* perovskite gadolinium orthochromite: r²SCAN+U magnetic moment per formula unit 0.00 μB